Simulation summary

| crystal | symmetry | functional | volume-specific absorption cross-section σ_abs/V of a small sphere in H₂O (400–700 nm) [μm²/μm³] | volume-specific absorption cross-section σ_abs/V of a small sphere in H₂O (700–1350 nm) [μm²/μm³] |
|---|---|---|---|---|
| Ga₃RhSc₃Si₂ | P6̄2m, No. 189 | r2SCAN | 9.5 | 3.8 |
| As₂GeSY₄ | P2/m, No. 10 | r2SCAN | 14 | 7.2 |
| CaIr₂TaZr | I4̄m2, No. 119 | r2SCAN | 14 | 7.8 |
| Ag2Au9Zn | P4/mmm | r2SCAN | 32 | 1.0 |